Simulation summary

Formula; Theory; Remark; ε_∞; Static relative permittivity
amorphous Si53Mg39B8 oxynitride with 27% N; r²SCAN+rVV10; a learned potential made the glass; 2.90; 7.59
hafnium silicon oxide glass (Hf0.7Si0.3O2); r²SCAN+rVV10; a learned potential made the glass; 3.64; 14.2
aluminum hafnium oxide glass (Hf/(Al+Hf) = 0.36); r²SCAN+rVV10; a learned potential made the glass; 3.43; 12.7
silicon zirconium titanium boron oxide glass (Zr/(Si+Zr+Ti+B) = 0.12, Ti/(Si+Zr+Ti+B) = 0.09, B/(Si+Zr+Ti+B) = 0.06); r²SCAN+rVV10; a learned potential made the glass; 2.53; 5.31
silicon yttrium boron oxide glass (Y/(Si+Y+B) = 0.31, B/(Si+Y+B) = 0.13); r²SCAN+rVV10; a learned potential made the glass; 2.76; 7.66
amorphous Al46Ba38Hf16 oxide; r²SCAN+rVV10; a learned potential made the glass; 3.16; 12.6
AlSiON glass (27.9 at.% Al, 13.1 at.% Si, 40.7 at.% O and 18.3 at.% N); r²SCAN+rVV10; a learned potential made the glass; 3.16; 8.70
(Hf0.89Zr0.11)O2 glass; r²SCAN+rVV10; a learned potential made the glass; 4.45; 20.4